Calculated properties

## Fe5Co2Pt2Ni in P4/mmm
WC results
remark: another spin order may be lower
total spin moment: 17.99 μB per formula unit

## CsCuAl2Hf4N8 in P-3m1
r2SCAN results
total spin moment: 0.00 μB per formula unit

## IrAu2 in I4/mmm
r²SCAN+SOC results
remark: another spin order may be lower
total spin moment: 0.59 μB per formula unit

## Na2Ca3Pd8Pb3 in Pm-3m
r²SCAN+rVV10 results
total spin moment: 0.00 μB per formula unit

## CuCrAs2S6 in P21/c
r²SCAN+rVV10 results
remark: the magnetic order is undecided
total spin moment: 3.0 μB per formula unit

## KLaTeS in R-3m
r²SCAN+rVV10 results
total spin moment: 0.00 μB per formula unit

## VPd2Pt in P4/mmm
rev-vdW-DF2 results
remark: other calculations of this phase find no net moment
total spin moment: 1.2 μB per formula unit

## InFeRh4Al2 in P4/mmm
r²SCAN+rVV10 results
remark: not the ground state
total spin moment: 4.51 μB per formula unit